{"formula": "tetragonal tantalum nickel germanide (TaNiGe2)", "sg": "I4/mmm", "xc": "PET-OMat-S (machine-learned potential)", "cell volume (Z = 2) [Å³]": 120.6}
{"formula": "hexagonal tin germanide (SnGe2)", "sg": "P6222", "xc": "PET-OMAD-S (machine-learned potential)", "unit cell volume [Å³]": 190.5, "number of atoms in the cell": 9}
{"formula": "NbZrWN3", "sg": "I4mm", "xc": "GGA-PBE", "conventional cell volume [Å³]": 132.9, "number of formula units Z": 2}
{"formula": "triclinic YB3O6", "sg": "P-1", "xc": "r2SCAN+rVV10", "cell volume [Å³]": 202.0, "number of formula units Z": 2}
{"formula": "monoclinic ClF", "sg": "P21/c", "xc": "r2SCAN+rVV10", "unit cell volume (8 atoms) [Å³]": 146.5}
{"formula": "orthorhombic intermetallic CaSn", "sg": "Cmcm", "xc": "GGA-PBE", "conventional cell volume (Z = 4) [Å³]": 246.1}
{"formula": "CaAu5Zn", "sg": "I-4m2", "xc": "HSE", "unit cell volume (14 atoms) [Å³]": 268.2}
{"formula": "tetragonal intermetallic PdCu3Au4", "sg": "P4/mmm", "xc": "r²SCAN", "unit cell volume (8 atoms) [Å³]": 119.4}
{"formula": "PrBi2O4Br", "sg": "P4/mmm", "xc": "GGA-PBEsol", "volume of the conventional unit cell (8 atoms) [Å³]": 139.5, "volume per atom [Å³]": 17.44}
{"formula": "trigonal intermetallic Ba3Pt2", "sg": "P-3m1", "xc": "r2SCAN+rVV10", "unit cell volume (5 atoms) [Å³]": 197.5}
{"formula": "hexagonal aluminum boride (AlB)", "sg": "P-6m2", "xc": "r²SCAN", "volume of the unit cell (80 atoms) [Å³]": 841.6}
{"formula": "tetragonal intermetallic FePt2Al", "sg": "P4/mmm", "xc": "GGA-PBE", "unit cell volume [Å³]": 115.3, "number of atoms in the cell": 8}
{"formula": "hexagonal close-packed Ru", "xc": "DFT-LDA", "unit cell volume [Å³]": 26.14, "number of atoms in the cell": 2}
{"formula": "CaMgRh2N2", "sg": "Fmmm", "xc": "GGA-PBEsol", "volume of the unit cell [Å³]": 679.7, "number of formula units Z": 8, "volume per atom [Å³]": 14.16}
{"formula": "InGaSSe", "sg": "R3m", "xc": "PBE+D3(BJ)", "unit cell volume (hexagonal axes) [Å³]": 300.8, "number of formula units Z": 3}
{"formula": "AgCdVO4", "sg": "Cc", "xc": "r²SCAN", "unit cell volume (Z = 4) [Å³]": 393.1}
{"formula": "orthorhombic intermetallic Nb3Ir5", "sg": "Amm2", "xc": "MS-PBEl", "unit cell volume (Z = 2) [Å³]": 242.1}
{"formula": "cubic intermetallic PtGa", "sg": "Pm-3m", "xc": "mBEEF", "unit cell volume [Å³]": 28.95, "number of formula units Z": 1, "volume per atom [Å³]": 14.47}
{"formula": "cubic Ag3AsO4", "sg": "P-43n", "xc": "r²SCAN", "unit cell volume [Å³]": 231.7, "number of atoms in the cell": 16, "volume per atom [Å³]": 14.48}
{"formula": "hexagonal intermetallic YAuSn", "sg": "P63mc", "xc": "SCAN+rVV10", "unit cell volume (Z = 2) [Å³]": 136.6}
{"formula": "trigonal niobium cobalt ruthenium silicide (Nb3Co2RuSi3)", "sg": "P3m1", "xc": "r²SCAN", "conventional cell volume [Å³]": 141.2, "number of formula units Z": 1}
{"formula": "monoclinic intermetallic Ta10AgAu", "sg": "C2/m", "xc": "r2SCAN-L", "conventional cell volume [Å³]": 432.3, "number of formula units Z": 2, "volume per atom [Å³]": 18.01}
{"formula": "cubic manganese cobalt aluminum silicide (MnCoAlSi)", "sg": "F-43m", "xc": "optB88-vdW", "volume of the unit cell [Å³]": 179.2, "number of atoms in the cell": 16}
{"formula": "monoclinic lutetium manganese zirconium oxide (Lu2MnZrO6)", "sg": "P21/c", "xc": "r2SCAN+U", "unit cell volume [Å³]": 248.6, "number of atoms in the cell": 20, "volume per atom [Å³]": 12.43}
{"formula": "monoclinic Sn6Ge3PbSi2", "sg": "C2", "xc": "PET-OMAD-S (machine-learned potential)", "volume of the conventional unit cell (24 atoms) [Å³]": 703.8}
{"formula": "orthorhombic tin telluride (SnTe)", "sg": "Pnma", "xc": "vdW-DF-cx", "conventional cell volume [Å³]": 254.2, "number of atoms in the cell": 8}
{"formula": "orthorhombic aluminum gallium oxide (AlGaO3)", "sg": "Pnma", "xc": "MACE-MPA-0 (machine-learned potential)", "cell volume [Å³]": 190.4, "number of formula units Z": 4, "volume per atom [Å³]": 9.519}
{"formula": "cubic sodium calcium antimonide (NaCaSb)", "sg": "F-43m", "xc": "mBEEF", "unit-cell volume (12 atoms) [Å³]": 405.0}
{"formula": "trigonal BaCaBe2(BO3)2F2", "sg": "P-3c1", "xc": "r²SCAN", "unit cell volume (28 atoms) [Å³]": 305.5}
{"formula": "V2FeIr3", "sg": "Cmmm", "xc": "PET-OMat-S (machine-learned potential)", "unit cell volume [Å³]": 160.2, "number of formula units Z": 2, "volume per atom [Å³]": 13.35}
{"formula": "Mg8HgCd3S12", "sg": "P1", "xc": "r2SCANh", "unit cell volume [Å³]": 563.3, "number of formula units Z": 1}
{"formula": "hexagonal potassium tin phosphide (KSnP)", "sg": "P63mc", "xc": "LAK", "unit cell volume (Z = 2) [Å³]": 182.8, "volume per atom [Å³]": 30.47}